Computed values

- V4Ni15Cu (P4/mmm, #123): r2SCAN cell volume V (20 atoms) 217.2 Å³
- LiBaOH (P4/nmm): r2SCAN conventional cell volume 116.2 Å³, number of atoms in the cell 8, volume per atom 14.52 Å³